DFT results

lead strontium tin oxide PbSrSn2O6 (P4/mmm) / MACE-MPA-0 (machine-learned potential) / conventional cell volume (10 atoms): 138.9 Å³
Zr2SiGe (C2/m) / DFT (PBEsol) / volume of the unit cell: 144.6 Å³ / number of formula units Z: 2
RbMnBrCl3 (R3) / DFT (r2SCAN) / cell volume V (hexagonal axes): 1614 Å³ / number of atoms in the cell: 54
Na2BeCl4 (Fddd) / DFT (r2SCAN) / unit cell volume: 1296 Å³ / number of atoms in the cell: 56
CrPt5 intermetallic (P4/mmm) / DFT (PBEsol) / unit cell volume: 86.23 Å³ / number of atoms in the cell: 6
Y2Rh2In intermetallic (Immm) / DFT (r2SCAN) / cell volume: 212.6 Å³ / number of formula units Z: 2 / volume per atom: 21.26 Å³
In2TeS (R-3m) / PET-OMat-S (machine-learned potential) / unit cell volume (hexagonal axes): 323.4 Å³ / number of formula units Z: 3
Ta2AsP (Imm2) / vdW-DF-C09 / cell volume (8 atoms): 131.6 Å³
zinc-blende InBi / r²SCAN+rVV10 / unit cell volume: 302.7 Å³ / number of formula units Z: 4
Co3GeO4 (I-42m) / r²SCAN+rVV10 / unit cell volume (16 atoms): 182.7 Å³
lanthanum aluminum oxide La4Al2O (I4/mmm) / HISS / unit cell volume: 406.2 Å³ / number of atoms in the cell: 14
TiNiP (P-6m2) / rSCAN / unit-cell volume (Z = 1): 39.12 Å³
molybdenum phosphide MoP (P63/mmc) / PET-OMAD-S (machine-learned potential) / volume of the unit cell (Z = 2): 56.34 Å³
vanadium zinc boride VZnB (Cmcm) / DFT (r2SCAN) / unit cell volume: 129.5 Å³ / number of formula units Z: 4
LaRhAl (Pnma) / DFT (r2SCAN) / unit cell volume: 251.4 Å³ / number of atoms in the cell: 12 / volume per atom: 20.95 Å³
potassium barium scandium fluoride KBaScF6 (P-31c) / DFT (r2SCAN) / unit cell volume (18 atoms): 336.6 Å³
NaCl-type ScAs / DFT (PBEsol) / unit cell volume: 159.0 Å³ / number of atoms in the cell: 8
Hf12Re5Os4Au5 intermetallic (C2/m) / DFT (r2SCAN) / cell volume V: 944.8 Å³ / number of atoms in the cell: 52 / volume per atom: 18.17 Å³
scandium gallium oxide ScGaO3 (C2/m) / PBE0 / unit cell volume (20 atoms): 235.6 Å³
Cd4SeS3 (Pmn21) / DFT (r2SCAN) / cell volume: 419.5 Å³ / number of formula units Z: 2
Ti2ReIr intermetallic (Cmcm) / DFT (r2SCAN) / cell volume (16 atoms): 236.8 Å³ / volume per atom: 14.80 Å³
yttrium cadmium bismuth oxide YCd2BiO6 (R3) / r²SCAN+rVV10 / unit-cell volume (hexagonal axes): 412.9 Å³ / number of atoms in the cell: 30 / volume per atom: 13.76 Å³
SbTeF (P63mc) / r²SCAN+D4 / conventional cell volume: 156.8 Å³ / number of atoms in the cell: 6
V4Cr3Fe intermetallic (C2) / DFT (PBEsol) / unit cell volume: 188.1 Å³ / number of formula units Z: 2